DFT results

| Compound | Symmetry | Case | Theory | Remark | Result |
|---|---|---|---|---|---|
| Sc5Au6Al | Immm | - | r2SCAN | - | width of hyperbolic range 0.00 eV; mean interband ε2 from 800 to 2500 nm 41 |
| GaPSe4 | P21/c | - | r²SCAN+rVV10 shifted to the HSE06 gap | - | theoretical onset above band gap 0.65 eV; onset of direct absorption at 10 per μm 3.29 eV; direct absorption at 589 nm 0.00 per μm; efficiency of an ideal solar cell 0.5 μm thick by direct absorption 6.8 % |
| delta-Tm2S3 | P2_1/m | - | r2SCAN | - | hole mass (at 9° from [10−1]) 0.74 m_e; hole mass (along b) 1.0 m_e; hole mass (at 21° from [101]) 2.2 m_e |
| Sc6WO12 | R-3 | (0001) plane strained biaxially by -2.4% | r2SCAN | doubtful: two programs disagree under PBEsol | energy relative to the unstrained cell 15.09 meV/atom |
| Nb2W5 | R-3m | - | r2SCAN | - | permittivity at 633 nm (ε1) -3.0; permittivity at 633 nm (ε2) 25 |
| LaRh2GaGe | I4mm | - | r2SCAN | - | states at the Fermi level 0.51 per eV per atom |
| 4H-BaMnO3 | P6_3/mmc | at 600 kelvin | r²SCAN+U | - | lattice thermal conductivity within one 100 nm grain (a) 2.5 W/(m K); lattice thermal conductivity within one 100 nm grain (b) 2.5 W/(m K); lattice thermal conductivity within one 100 nm grain (c) 3.1 W/(m K) |
| PaBC | Cmcm | - | r2SCAN | - | shear modulus 145 GPa; Young's modulus 357 GPa |